First-principles data

When intermetallic Hf5In (Cmmm) is calculated with DFT (r2SCAN), the minimum Hf–Hf interatomic distance is 3.11 Å and the nearest-neighbour Hf–In distance is 3.12 Å.
We ran DFT (r2SCAN) on the cerium actinium uranium nitride Ce2Ac3UN6 (C2/m) and found that its nearest-neighbour U–N distance is 2.30 Å, its nearest-neighbour Ce–N distance is 2.54 Å and its nearest-neighbour Ac–N distance is 2.71 Å.
We ran r2SCAN+rVV10 on FrN3H8 (C2221) and found that its nearest-neighbour N–H distance is 1.02 Å and its nearest-neighbour Fr–N distance is 3.18 Å.
We ran DFT (r2SCAN) on NiAs-type chromium monotelluride and found that its nearest-neighbour Cr–Te distance is 2.88 Å.
When intermetallic YCuAu4Zn2 (R-3m) is calculated with DFT (r2SCAN), the nearest-neighbour Cu–Au distance is 2.62 Å, the nearest-neighbour Au–Zn distance is 2.64 Å and the nearest-neighbour Y–Au distance is 3.01 Å.
When the cesium rubidium aluminum fluoride CsRb2Al3F12 (R-3m) is calculated with DFT (r2SCAN), the nearest-neighbour Al–F distance is 1.74 Å, the nearest-neighbour Cs–F distance is 2.82 Å and the nearest-neighbour Rb–F distance is 2.82 Å.
When intermetallic VRuAg2 (P4/nmm) is calculated with DFT (r2SCAN), the nearest-neighbour V–Ru distance is 2.46 Å and the minimum Ag–Ag interatomic distance is 2.88 Å.
When KPtPaSe3 (Cmcm) is calculated with r2SCAN+rVV10, the nearest-neighbour Pt–Se distance is 2.53 Å, the nearest-neighbour Pa–Se distance is 2.81 Å and the nearest-neighbour K–Se distance is 3.27 Å.
When the cesium copper osmium bromide CsCuOsBr6 (P312) is calculated with r2SCAN+rVV10, the nearest-neighbour Os–Br distance is 2.49 Å, the nearest-neighbour Cu–Br distance is 2.59 Å and the nearest-neighbour Cs–Br distance is 3.55 Å.
We ran DFT (r2SCAN) on intermetallic CuIn4 (I4/mmm) and found that its nearest-neighbour Cu–In distance is 2.72 Å.
We ran DFT (r2SCAN) on intermetallic ZrNb2Ir (F-43m) and found that its minimum Nb–Nb interatomic distance is 2.83 Å, its nearest-neighbour Zr–Ir distance is 2.83 Å and its nearest-neighbour Zr–Nb distance is 2.83 Å.
We ran DFT (r2SCAN) on HfPt3Al (C2/m) and found that its nearest-neighbour Pt–Al distance is 2.59 Å and its nearest-neighbour Hf–Pt distance is 2.64 Å.